Simulation summary

TiAl₂ (Pmmn, #59) by PBEsol+DMFT => linear specific heat coefficient γ 5.970 mJ/(mol K²)
RhPb₂ (Fm3̄m, #225) by PBEsol+DMFT => linear specific heat coefficient γ 3.807 mJ/(mol K²)
B2 HfRu (Pm-3m) by r²SCAN => vibrational entropy S_vib at T = 50 K 5.0 J/(mol K), vibrational entropy S_vib at T = 100 K 21.0 J/(mol K), vibrational entropy S_vib at T = 200 K 48.4 J/(mol K), vibrational entropy S_vib at T = 298 K 66.8 J/(mol K), vibrational entropy S_vib at T = 600 K 100.6 J/(mol K), vibrational entropy S_vib at T = 1000 K 126.0 J/(mol K)
AgBiGeTe₃ (P2₁/m, #11) by r²SCAN+rVV10 => energy above the convex hull 91 meV per atom, cohesive energy of the solid 2.95 eV/atom, density of states at the Fermi energy 0.05 per eV per atom, band value of the electronic specific heat coefficient 0.78 mJ/(mol K²), calculated density 7.43 g/cm³, DFT+SOC formation energy -0.047 eV/atom
olivine-type NaTmGeO₄ by r²SCAN => constant-volume heat capacity at 50 K 22.4 J/(mol K), constant-volume heat capacity at 100 K 61.6 J/(mol K), constant-volume heat capacity at 200 K 109.9 J/(mol K), constant-volume heat capacity at 298 K 134.4 J/(mol K), constant-volume heat capacity at 600 K 161.7 J/(mol K), constant-volume heat capacity at 1000 K 169.4 J/(mol K)
PdSnSb (F4̄3m, #216) by r²SCAN => energy above the convex hull 82 meV per atom, cohesive energy of the solid 3.57 eV/atom, density of states at the Fermi energy 0.56 per eV per atom, band value of the electronic specific heat coefficient 3.96 mJ/(mol K²), calculated density 8.20 g/cm³, DFT+SOC formation energy -0.258 eV/atom
siegenite (Ni₂CoS₄) by r²SCAN => vibrational entropy S_vib at T = 50 K 7.7 J/(mol K), vibrational entropy S_vib at T = 100 K 37.8 J/(mol K), vibrational entropy S_vib at T = 200 K 110.6 J/(mol K), vibrational entropy S_vib at T = 298 K 168.0 J/(mol K), vibrational entropy S_vib at T = 600 K 282.1 J/(mol K), vibrational entropy S_vib at T = 1000 K 369.6 J/(mol K)
CaNiPN (P4/nmm) by PBEsol+DMFT => linear specific heat coefficient γ 2.952 mJ/(mol K²)